## RbSr₂TaO₅(010) surface [Immm, #71], 12.5 Å film
HSE results
conduction band minimum below the vacuum level: 2.6 eV

## Ba3SiSe [Imma]
SG4 results
min. optical phonon freq. at Γ (imag. as negative): -29.03 cm-1

## NbCuGe [I4/mmm, #139]
r²SCAN results
product of resistivity and electron mean free path along the least favourable axis: 38.4 ×10⁻¹⁶ Ω m²

## rock-salt nickel oxide
r2SCAN+U results
μ_0M: 0.00 T
ferromagnetic stabilization energy relative to the lowest competing magnetic order: -110 meV per magnetic atom